Calculated properties

We ran r2SCAN+rVV10 on TaIrTe4 (tantalum iridium tetratelluride) (Cm, no. 8) and found that its DOS at E_F is 0.071 per eV per atom.
We ran DFT (r2SCAN) on Sr3Cu8Zn3 (Immm, no. 71) and found that its DOS at E_F is 0.39 per eV per atom.
We ran DFT (r2SCAN) on Eu3IrO7 (Cmcm, no. 63) and found that its DOS at E_F is 0.59 per eV per atom.
When Mo2RhB2 (Immm, no. 71) is calculated with DFT (r2SCAN), the DOS at E_F is 0.40 per eV per atom.
We ran DFT (r2SCAN) on La2BeSiN (P21/m, no. 11) and found that its DOS at E_F is 0.54 per eV per atom.
When Au6AlGe2 (C2/m, no. 12) is calculated with DFT (r2SCAN), the DOS at E_F is 0.33 per eV per atom.
When Pd9Au2Bi (P4/mmm, no. 123) is calculated with DFT (r2SCAN), the DOS at E_F is 0.75 per eV per atom.
We ran DFT (r2SCAN) on ZrSiAs2 (Pm) and found that its DOS at E_F is 0.014 per eV per atom.